DFT results

inverse perovskite lithium barium fluoride
functional: HSE06
cell volume: 63.80 Å³
number of formula units Z: 1

BaSrHf₂O₆ in Fm3̄m, no. 225
functional: WC
cell volume: 563.1 Å³
number of formula units Z: 4

Pd6PTe2 in I4mm
functional: HSE12
cell volume: 325.4 Å³
number of atoms in the cell: 18

α-Ti in P63/mmc
functional: EAM (force field)
cell volume: 35.34 Å³
number of atoms in the cell: 2
volume per atom: 17.67 Å³

ordered Ge₀.₇₅Si₀.₂₅ in P3m1, no. 156
functional: Tersoff (force field)
cell volume: 87.74 Å³
number of atoms in the cell: 4

Mg₄S₂SeTe in P4̄m2, no. 115
functional: PBEsol
cell volume: 206.6 Å³
number of formula units Z: 1

Pt3In in I4/mmm
functional: PBEsol
cell volume: 128.3 Å³
number of atoms in the cell: 8

InAl2N3 in I-4m2
functional: r²SCAN
cell volume (12 atoms): 143.5 Å³